Calculated properties

Within r2SCAN+rVV10, Cs2KSb [P6_3/mmc, #194] is found to have a density of 3.60 g cm⁻³, an E_hull (compound itself excluded from the hull) of 13 meV atom⁻¹ and an energy of cohesion of 1.89 eV/atom.